DFT results

Interstitial H in In2Si2O7 (C2/m) was studied in r²SCAN (remark: may include the filling of a band), where its binding energy (BE) of one additional H atom equals -1.61 eV.